Simulation summary

chalcopyrite AgGaTe2(110) surface, film thickness 4.4 Å
functional: HSE06@PBE
surface electron affinity (EA): 3.46 eV

Si2CGe(11-20) surface (space group P3m1), film thickness 7.0 Å
functional: DFT-PBE
surface electron affinity (EA): 4.36 eV

Sn3S5Se, isolated sheet
functional: HSE06@PBE
remark: doubtful
electron affinity (EA): 5.09 eV

ordered Ga0.5Al0.5N(11-20) surface (space group R3m), film thickness 7.8 Å
functional: hybrid DFT (HSE06)
surface electron affinity (EA): 3.11 eV

beta-NaFeO2-type LiInSe2(010) surface, film thickness 12.8 Å
functional: PBE0@PBE
surface electron affinity (EA): 3.74 eV

InGaSSe, isolated sheet, under an in-plane biaxial strain of -0.5%
functional: DFT-PBEsol
remark: doubtful
electron affinity (EA): 4.39 eV

Ge2Bi3SbTe8 (space group Pm), sheet, 2 layers
functional: rev-vdW-DF2
remark: doubtful
surface electron affinity (EA): 4.43 eV

TiO2-B(100) surface, film thickness 11.8 Å
functional: hybrid DFT (HSE06)
surface electron affinity (EA): 4.18 eV
measured: TiO2 (phase not stated): surface electron affinity 4.1 eV

ordered InTe0.5Se0.5 (space group P63mc), isolated sheet, layer number N = 1
functional: DFT (LDA)
remark: doubtful
surface electron affinity (EA): 4.55 eV

Ga4AlP4As(100) surface (space group Imm2), film thickness 3.9 Å
functional: MS2
surface electron affinity (EA): 3.66 eV

TlI, isolated sheet
functional: SCAN
electron affinity (EA): 2.47 eV

BiSbTe3 (space group P21/m), isolated sheet, layer number N = 1
functional: optB86b-vdW
surface electron affinity (EA): 4.39 eV

WS2, isolated sheet, bilayer, one layer rotated by 180°, S directly above S
functional: DFT (LDA)
electron affinity (EA): 4.08 eV

α-PbO2-type GeO2(100) surface, film thickness 4.3 Å
functional: DFT-PBEsol
surface electron affinity (EA): 6.14 eV

SnO2 (space group P3121), (0001) surface, 8.3 Å film
functional: DFT-PBEsol
surface electron affinity (EA): 5.59 eV
measured: SnO2 (P42/mnm): surface electron affinity 4.8 eV

SnS2, isolated sheet, bilayer, 180° twist, S above subsurface S
functional: hybrid DFT (HSE06)
electron affinity (EA): 5.05 eV